DFT results

MN12-SX predicts that monoclinic Ge6SSe4Te in Cm, no. 8 has a calculated band gap of 1.14 eV.